Calculated properties

## rhombohedral Cr2O8PbRb2 (No. 166)
DFT (r2SCAN) results
heat of formation: -1.98 eV per atom